Computed values

Q: What does r2SCAN+rVV10 give for Zr(0001) on top of CaNb2O6(100), coincidence cell 2 (remark: this method failed a lab check: work of separation)?
A: The work of separation is 0.858 J/m².

Q: What does r2SCAN with HSE06 band edges give for a magnesium atom occupying a thulium lattice site in double perovskite Ba2NbO6Tm (remark: further charges may be stable)?
A: The unpaired electrons outside 4f shells (charge +2) is 1 and the unpaired electrons outside 4f shells (charge -1) is 0.00.

Q: What does r2SCAN give for Ni9Sn2Sb in P4/mmm?
A: The mean Bader basin volume (Ni) is 11.6 Å³, the mean Bader basin volume (Sn) is 14.8 Å³ and the mean Bader basin volume (Sb) is 16.0 Å³.

Task: estimate the r2SCAN, for the best-conducting or the mean polarisation result for La9Cu4Pd5O18 in P4/mmm.
Answer: energy of the lowest plasmon for the best-conducting or the mean polarisation 1.79 eV

Task: estimate the r2SCAN+rVV10 result for CsPTc in P4/nmm, No. 129.
Answer: volume 33.5 Å³/atom

Q: What does PBEsol give for LaNi4Pt in Cmmm, No. 65?
A: The volume is 14.5 Å³/atom.

Task: estimate the HSE06 result for a hafnium atom occupying a titanium lattice site in β-AuTi3 (1 out of 24).
Answer: substitution energy 0.26 eV

Task: estimate the HSE06 result for SrF2 in Pnma.
Answer: theoretical band gap 9.42 eV

Task: estimate the r2SCAN result for B on Si's site next to N on O's site in HfSiO4 in I41/amd (remark: B_Si–N_O(+4) has rearranged away from the named sites).
Answer: binding energy (positive if they attract) (B_Si(0) + N_O(+4) → B_Si–N_O(+4)) 4.19 eV

Q: What does r2SCAN give for AmO4V in Fddd, No. 70?
A: The net moment is 0.00 μB/atom.

Q: What does r2SCAN give for La2Pt2Sr in P4/mbm, No. 127?
A: The wavelength (dip in reflectance) is 450 nm and the reflectance (dip in reflectance) is 38 %.

Q: What does r2SCAN+rVV10 with HSE06 band edges give for Pnma Co2Si(100) on P-1 CaGe2O5(10-1) (remark: this method failed a lab check: a barrier's change between two metals on one substrate)?
A: The electron barrier is 1.83 eV and the hole barrier is 2.84 eV.

Q: What does r2SCAN give for K2Na2Nb2Nd4O13 in C2/c, No. 15?
A: The mean electron mass is 21.00 m_e.

Task: estimate the r2SCAN with HSE06 band edges result for Al on Zn's site in BaZn3V2O8(OH)2 in R-3m (remark: further charges may be stable; By its imaginary polar vibration the perfect crystal would distort at 0 K, and these numbers are for the undistorted form).
Answer: emission width at 300 K (hole capture at charge 0) 0.76 eV

Q: What does r2SCAN give for interstitial hydrogen in CoGa5U in P4/mmm, No. 123?
A: The binding energy of one added H atom is -0.36 eV, the volume that one added H atom takes up is 2.8 Å³ and the change of the cell's net moment with one H atom added is 0.00 μB.

Q: What does r2SCAN give for AlGa3Ni3Pt in R3, No. 146?
A: The quadrupole coupling size (Ga) is 25.7 MHz, the highest NQR line (Ga) is 12.9 MHz, the field gradient Vzz (Al) is -2.73 ×10²¹ V/m², the field gradient's asymmetry (Al) is 0.00, the quadrupole coupling size (Al) is 9.69 MHz and the highest NQR line (Al) is 2.91 MHz.

Q: What does r2SCAN give for melt-quenched amorphous Si0.73P0.27O2.135 (remark: a learned potential made the glass)?
A: The static dielectric constant is 4.228.

Task: estimate the r2SCAN result for AlNiSc in Pnma, No. 62.
Answer: permittivity at 633 nm (ε1) -0.34 and permittivity at 633 nm (ε2) 22

Q: What does r2SCAN+rVV10 give for As6Nd2Sr3U in C2/m, No. 12?
A: The electron mass (along b) is 14 m_e, the electron mass (at 5° from a) is 16 m_e and the electron mass (at 5° from the normal to the ab plane) is 22 m_e.

Q: What does HSE06 give for As2GaGeLiSi4 in R3m, No. 160?
A: The theoretical least direct gap is 0.42 eV.

Task: estimate the r2SCAN result for BiGaO3 in Pcca, No. 54.
Answer: net moment 0.00 μB/atom

Task: estimate the r2SCAN result for Ag3AuZn4 in I4/mmm, No. 139.
Answer: interband ε2 (0.5 eV) 40, interband ε2 (0.75 eV) 10, interband ε2 (1 eV) 4.3, interband ε2 (1.25 eV) 2.3, interband ε2 (1.5 eV) 1.6 and interband ε2 (2 eV) 8.0

Q: What does r2SCAN+rVV10 with HSE06 band edges give for Zn vacancy in K4ZnAs2 in R-3m?
A: The transition level above valence band (+1/0) is 0.79 eV and the transition level below conduction band (+1/0) is 0.64 eV.

Task: estimate the r2SCAN+rVV10 shifted to the HSE06 gap result for C14H12N2NiO4 in P21/c.
Answer: refractive index at long wavelengths 1.91, electronic permittivity 3.64, refractive index at 589 nm 1.99, birefringence at long wavelengths 0.613, birefringence at 589 nm 0.703 and Abbe number 14

Task: estimate the r2SCAN with HSE06 band edges result for an indium atom occupying an yttrium lattice site in cubic yttrium oxide in Ia-3, No. 206 (lattice site 8a (0 0 0), growth environment most favourable for its incorporation).
Answer: formation energy with Fermi level at valence band top (charge 0) 0.37 eV, formation energy with Fermi level at valence band top (charge -1) 5.55 eV and formation energy with Fermi level at valence band top (charge -2) 9.99 eV

Task: estimate the r2SCAN result for Al8Cu4Dy in I4/mmm, No. 139.
Answer: states at the Fermi level 0.25 per eV per atom

Q: What does r2SCAN + SOC give for CsPbCrCl6 in P312?
A: The orbital moments (spins along [0.09 0 1], Cr) is -0.022 μB and the orbital moments (spins along [120], Cr) is -0.022 μB.

Q: What does r2SCAN+rVV10 give for copper(I) sulfate (Cu2SO4) in Fddd, No. 70?
A: The vibrational free energy (50 K) is 79 meV/atom, the vibrational free energy (100 K) is 76 meV/atom, the vibrational free energy (200 K) is 63 meV/atom, the vibrational free energy (298 K) is 43 meV/atom, the vibrational free energy (600 K) is -52 meV/atom and the vibrational free energy (1000 K) is -231 meV/atom.

Q: What does r2SCAN+rVV10 give for Sr2SnS4(100) on top of SiC(110) (F-43m)?
A: The work of separation is 0.83 J/m², the shortest distance across is 2.19 Å and the interface dipole is -1.82 eV.

Task: estimate the r2SCAN + SOC result for electrons in Ag2BaMgO8V2 in P-3, No. 147 (remark: The electrons are so heavy that they may hop rather than move in bands, which the calculation assumes).
Answer: Seebeck coefficient at 600 K (doping 1e+18 per cm³) -871 μV/K, Seebeck coefficient at 600 K (doping 1e+19 per cm³) -673 μV/K, Seebeck coefficient at 600 K (doping 1e+20 per cm³) -474 μV/K and Seebeck coefficient at 600 K (doping 1e+21 per cm³) -278 μV/K

Q: What does PET-OMAD-S (machine-learned potential) give for K2NbO6Ti in Fm-3m, No. 225?
A: The lowest optical phonon at the zone centre (negative if imaginary) is -73.12 cm⁻¹.

Task: estimate the r2SCAN result for Al3FeGe2Zr3 in P-62m, No. 189.
Answer: nearest neighbours (Fe–Al) 2.51 Å, nearest neighbours (Al–Ge) 2.64 Å and nearest neighbours (Zr–Fe) 2.65 Å